First-principles data

ordered In0.5Al0.5Te (I4/mcm) by DFT-HSE06 → calculated VBM–CBM gap 0.20 eV